First-principles data

compound, space group, functional, result
Na2Pb3US6, C2/m, r2SCAN+rVV10, volume of the conventional unit cell (Z = 2) 591.4 Å³
orthorhombic hafnium disulfide (HfS2), "Pbca, No. 61", r²SCAN, volume of the conventional unit cell 471.8 Å³; number of formula units Z 8; volume per atom 19.66 Å³
CdZn2O3, Immm, PET-OMat-S (machine-learned potential), volume of the conventional unit cell 137.0 Å³; number of atoms in the cell 12; volume per atom 11.42 Å³
trigonal beryllium zinc telluride BeZn2Te3, "P3m1, No. 156", MACE-MPA-0 (machine-learned potential), volume of the conventional unit cell (Z = 1) 164.5 Å³; volume per atom 27.42 Å³
monoclinic potassium strontium fluoride K3SrF5, "P2_1/m, No. 11", r²SCAN, volume of the conventional unit cell (Z = 4) 667.8 Å³
LaAg2, P6/mmm, PBEsol, volume of the conventional unit cell (3 atoms) 70.14 Å³; volume per atom 23.38 Å³
tetragonal intermetallic Nb3MoCo2Cu2, "P4mm, No. 99", SevenNet-l3i5 (machine-learned potential), volume of the conventional unit cell (8 atoms) 114.6 Å³
trigonal Zn2STe, "P3m1, No. 156", Stillinger-Weber (force field), volume of the conventional unit cell 192.9 Å³; number of formula units Z 2; volume per atom 24.11 Å³
tetragonal lanthanum scandium arsenide LaScAs, "P4/nmm, No. 129", LAK, volume of the conventional unit cell (Z = 2) 155.7 Å³; volume per atom 25.95 Å³
Tl2O, R-3m, r2SCAN+D4, "volume of the conventional unit cell (hexagonal axes, Z = 6) 415.5 Å³; volume per atom 23.08 Å³"
tetragonal intermetallic HfNbAg, "P4/nmm, No. 129", PBEsol, volume of the conventional unit cell 110.1 Å³; number of formula units Z 2
orthorhombic intermetallic Ca2SnBi5, "Imm2, No. 44", r2SCAN+rVV10, volume of the conventional unit cell (16 atoms) 477.3 Å³
orthorhombic intermetallic TaTi2, "Cmmm, No. 65", r²SCAN, volume of the conventional unit cell (12 atoms) 208.0 Å³
Si5Sn, R32, PBE, volume of the conventional unit cell (hexagonal axes) 324.0 Å³; number of atoms in the cell 18
trigonal lithium barium selenide Li2BaSe2, "P-3m1, No. 164", PET-OMat-S (machine-learned potential), volume of the conventional unit cell (5 atoms) 130.0 Å³; volume per atom 26.00 Å³
cubic Sn4Se3S, "Pm-3m, No. 221", PBEsol, volume of the conventional unit cell 204.7 Å³; number of formula units Z 1; volume per atom 25.59 Å³
wurtz-stannite AgCd2GaS4, -, PBE, volume of the conventional unit cell 385.9 Å³; number of formula units Z 2; volume per atom 24.12 Å³
orthorhombic gadolinium oxyhydroxide (GdO(OH)), "Pca2_1, No. 29", r2SCAN+rVV10, volume of the conventional unit cell (16 atoms) 177.8 Å³
CdPb4Te2Se3, Cm, GFN1-xTB (tight binding), volume of the conventional unit cell 552.3 Å³; number of formula units Z 2; volume per atom 27.62 Å³
LaCo2Sb2, I4/mmm, r²SCAN, volume of the conventional unit cell (10 atoms) 205.5 Å³; volume per atom 20.55 Å³
tetragonal intermetallic HfZn8, "I4/mmm, No. 139", PBEsol, volume of the conventional unit cell (18 atoms) 265.1 Å³
triclinic VSe2Br2, "P-1, No. 2", r2SCAN+rVV10, volume of the conventional unit cell (10 atoms) 251.3 Å³
monoclinic gallium aluminum indium phosphide Ga2Al4InP7, "Cm, No. 8", HSE06, volume of the conventional unit cell 592.3 Å³; number of formula units Z 2
RaAuAs, P-6m2, r2SCAN+rVV10, volume of the conventional unit cell 85.89 Å³; number of atoms in the cell 3
monoclinic calcium chromium chloride CaCrCl5, "C2/c, No. 15", PBE, volume of the conventional unit cell 676.6 Å³; number of atoms in the cell 28; volume per atom 24.16 Å³
trigonal In3BN4, "P3m1, No. 156", SCAN, volume of the conventional unit cell 106.0 Å³; number of atoms in the cell 8
tetragonal intermetallic CaCu2Sn2, "P4/nmm, No. 129", r²SCAN, volume of the conventional unit cell (10 atoms) 209.8 Å³
monoclinic intermetallic Ag5Au3CuSn2, "Cm, No. 8", PBEsol, volume of the conventional unit cell (Z = 2) 399.8 Å³
orthorhombic tantalum gallium boride Ta3GaB, "Cmcm, No. 63", r²SCAN, volume of the conventional unit cell (20 atoms) 302.0 Å³; volume per atom 15.10 Å³
rhombohedral ordered InP0.5Sb0.5, "R-3m, No. 166", PBE, volume of the conventional unit cell (hexagonal axes) 300.5 Å³; number of atoms in the cell 12
orthorhombic intermetallic TiNb11, "Immm, No. 71", PBEsol, volume of the conventional unit cell 417.5 Å³; number of atoms in the cell 24; volume per atom 17.40 Å³
tetragonal intermetallic MnFeAl2, "I4/mmm, No. 139", r²SCAN, volume of the conventional unit cell (8 atoms) 107.0 Å³